Task: estimate the r²SCAN+rVV10 result for Ta₃Se₄S₂ (P3m1).
Answer: resistivity times mean free path along worst axis 110 ×10⁻¹⁶ Ω m² and spin polarisation of current 16 %

Task: estimate the r²SCAN result for U₂Rh₂Sn (P4/mbm).
Answer: resistivity times mean free path along worst axis 35.8 ×10⁻¹⁶ Ω m²

Q: What does r²SCAN give for SnTa₄Se₈ (P6₃/mmc)?
A: The resistivity times mean free path along worst axis is 214 ×10⁻¹⁶ Ω m².

Q: What does r²SCAN give for Hf6RuRh5 (Cmmm)?
A: The resistivity times mean free path along worst axis is 10.1 ×10⁻¹⁶ Ω m².

Q: What does r²SCAN give for Ca₂Pt₄Ge₃As (P4̄m2)?
A: The resistivity times mean free path along worst axis is 63.8 ×10⁻¹⁶ Ω m².

Q: What does r²SCAN give for Sc₄Pd₅Al (P4/mmm)?
A: The resistivity times mean free path along worst axis is 17.5 ×10⁻¹⁶ Ω m².

Task: estimate the r²SCAN result for BaPd₂Au₁₀ (Fmmm).
Answer: resistivity times mean free path along worst axis 23.0 ×10⁻¹⁶ Ω m²

Task: estimate the r²SCAN result for Pd5Cu6Au (Cmmm).
Answer: resistivity times mean free path along worst axis 13.3 ×10⁻¹⁶ Ω m²